Calculated properties

MnCuAl$_{2}$ (102) in P4/mmm / r2SCAN (remark: on (102), N next to Al, H to Mn) / barrier to splitting adsorbed NH3 in r2SCAN: 1.08 eV / barrier to splitting gaseous NH3 in r2SCAN: 0.45 eV / transition-state energy for splitting NH3 in r2SCAN: 0.446 eV
LaAu$_{4}$Ge$_{2}$ (131) in Cmmm / r2SCAN (remark: on (131), N next to La, H to Ge and La) / barrier to splitting adsorbed NH3 in r2SCAN: 1.40 eV / barrier to splitting gaseous NH3 in r2SCAN: 0.35 eV / transition-state energy for splitting NH3 in r2SCAN: 0.348 eV